hexagonal boron nitride [P6₃/mmc], Be hopping between interstitial positions, q = +2 by r2SCAN => 2D migration barrier in the (0 0 1) plane 0.28 eV
bixbyite yttrium sesquioxide [Ia3̄], O-vacancy-assisted migration of O-site C, q = 0 by r2SCAN => 3D migration energy barrier Em 2.59 eV, highest saddle-point energy for solute jumps 2.43 eV
bixbyite diindium trioxide, Ta hopping between interstitial positions, q = +5 by RPA+ on r2SCAN's orbitals (remark: In r2SCAN a form with the displaced host atom further from the guest, or the host further rearranged, lies up to 1.2 eV below the lowest compact form; this method missed its lab check) => energy barrier for migration in three dimensions 1.62 eV
orthorhombic AlPd₂Sr₂ [Fdd2], Pd hopping between interstitial positions, path: the easiest by r2SCAN on a learned potential's paths => Em 1.20 eV
zincblende zinc monoselenide, H hopping between interstitial positions, q = -1 by r2SCAN (remark: this method missed its lab check) => energy barrier for migration in three dimensions 1.11 eV
zincblende boron monoarsenide, Al hopping between interstitial positions, q = +3 by HSE06 (remark: this method missed its lab check) => energy barrier for migration in three dimensions 2.16 eV
4H-carborundum [P6₃mc], H hopping between interstitial positions, q = +1 by r2SCAN => 2D migration barrier in the (0 0 1) plane 0.54 eV, 3D migration energy Em (upper bound) 0.71 eV
garnet Y₃Al₅O₁₂ [Ia3̄d], vanadium hopping between interstitial positions, q = +2, unpaired electrons: 3 by HSE06 => 3D migration energy barrier Em 1.03 eV
rutile tin(IV) oxide, O vacancy hopping, q = +2 by RPA+ on r2SCAN's orbitals (remark: not checked against measurements) => 2NN hop barrier (d = 2.92 Å) 1.38 eV
rock-salt YSe [Fm-3m], Se migration by the interstitial mechanism, path: the easiest by r2SCAN on a learned potential's paths => Em 0.30 eV
wurtzite zinc monoxide, O-vacancy-assisted migration of O-site F, q = +3 by r2SCAN (remark: The guest and the vacancy have formal charges of one sign, so they may repel, and be kept together only by the definition; The lowest form's or the saddle's largest moves, in the smaller cell and then in HSE06, add up to over 0.8 Å, so HSE06's value is less sure; this method missed its lab check) => migration energy barrier Em within the (0 0 1) plane 1.28 eV
β-trisilicon tetranitride [P6₃/m], Sb hopping between interstitial positions, q = +1 by HSE06 => migration energy along [0 0 1] 0.10 eV
bulk 2H-moly disulfide [P6₃/mmc], Br hopping between interstitial positions, q = +1 by r2SCAN (remark: The test that the top is a first-order saddle didn't settle) => 2D migration barrier in the (0 0 1) plane 0.27 eV
monoclinic Al₂Ca₃P₄ [C2/c], Ca vacancy hopping, ion charge: 2, path: the easiest by HSE06 on a learned potential's paths => Em 0.94 eV
CsCl-type caesium bromide, Br vacancy hopping, q = +1 by RPA+ on r2SCAN's orbitals (remark: not checked against measurements) => barrier height for a single migration step of 4.33 Å (shortest jump length) 0.35 eV
monoclinic V₃LaO₉ [P2₁/m], La vacancy hopping, ion charge: 3, path: the easiest by HSE06 on a learned potential's paths => Em 2.33 eV
LiTaO3 [R3c], V migration by the interstitial mechanism, rhombohedral, charge +5 by r2SCAN (remark: The lowest form's or the saddle's largest moves, in the smaller cell and then in HSE06, add up to over 0.8 Å, so HSE06's value is less sure) => 3D migration energy barrier Em 3.21 eV
cubic Zn₃CdTe₄ [P4̄3m], Zn vacancy hopping, ion charge: 2, path: the easiest by r2SCAN+rVV10 on a learned potential's paths => Em 1.28 eV
zincblende zinc telluride [F4̄3m], Sb hopping between interstitial positions, q = -1 by HSE06 (remark: The final single points moved r2SCAN's barrier by +0.14 eV, so it depends on the k-points, or on which electronic state a run finds) => 3D migration energy barrier Em 0.52 eV
orthorhombic yttrium(III) fluoride [Pnma], Ta hopping between interstitial positions, q = +2, unpaired electrons: 1 by r2SCAN => migration energy along [0 1 0] 1.49 eV, 3D migration energy Em (upper bound) 1.79 eV
cubic Ga₄As₃P [P4̄3m], Ga vacancy hopping, ion charge: 3, path: the easiest by HSE06 on a learned potential's paths => Em 1.92 eV
rocksalt lithium chloride, Cl vacancy hopping, q = +1 by CCSD(T) embedded in RPA+ => barrier height for a single migration step of 3.61 Å (shortest jump length) 0.74 eV
diamond-cubic carbon, He hopping between interstitial positions, q = 0 by r2SCAN => energy barrier for migration in three dimensions 2.25 eV
luzonite-type Ga₃InP₄, In hopping between interstitial positions, ion charge: 3, path: the easiest by HSE06 on a learned potential's paths => Em 0.92 eV